Compound & Symmetry & Theory & Direct absorption edge (α = 1 μm⁻¹) [eV] & Computed absorption onset relative to the band gap [eV] & Direct absorption edge (α = 10 μm⁻¹) [eV] & α at 589 nm (direct transitions only) [per μm] & Theoretical maximum power conversion efficiency of a 0.5 μm thick solar cell from direct absorption [%] \\
\hline
monoclinic AlNaAs₂O₇ & P2₁/c & r2SCAN shifted to the HSE06 gap & 5.52 & 0.32 & 6.49 & 0.00 & 0.0 \\
monoclinic ordered Ba₀.₂Ca₀.₈Se & C2/m & r2SCAN+rVV10 shifted to the HSE06 gap & 3.52 & 0.67 & 3.75 & 0.00 & 1.0 \\
monoclinic SnAcCsS₄ & P2₁/m & r2SCAN+rVV10 shifted to the HSE06 gap & 3.46 & 0.13 & 4.04 & 0.00 & 1.3 \\
triclinic Zn₉Mn₃P₈O₃₂ & P-1 & r2SCAN+U shifted to the HSE06 gap & 6.16 & 1.75 & 7.23 & 0.00 & 0.0 \\